First-principles data

With DFT (r2SCAN), we obtain for Ta5Nb (P-3m1) (+0.75% uniaxial strain along [0001]) a mean transverse strain ε_trans of -0.256 %.
Calculations on AlBAs2 (R3m) (-2% axial strain in the [1-100] direction) with DFT (r2SCAN) yield a mean transverse strain ε_trans of 0.375 %.
With DFT (r2SCAN), we obtain for NbVO5 (P4/nmm) (-1% axial strain in the [001] direction) a mean transverse strain ε_trans of 0.192 %.
Calculations on HfCo2NiSi5 (P3m1) (-1.6% axial strain in the [0001] direction) with DFT (r2SCAN) yield a mean transverse strain ε_trans of 0.545 %.
With hybrid DFT (HSE06), we obtain for MgHgSn2P4 (I-4) (-1.6% axial strain in the [001] direction) a mean transverse strain ε_trans of 0.582 %.
Calculations on hafnium disulphide (R-3m) (-1% axial strain in the [0001] direction) with HSE06+D3 yield a mean transverse strain ε_trans of 0.028 %.
Calculations on Ba4SrTe5 (R-3m) (+2.4% uniaxial strain along [0001]) with hybrid DFT (HSE06) yield a mean transverse strain ε_trans of -0.747 %.
With DFT (r2SCAN), we obtain for TiIrGe (P-6m2) (-0.75% axial strain in the [0001] direction) a mean transverse strain ε_trans of 0.097 %.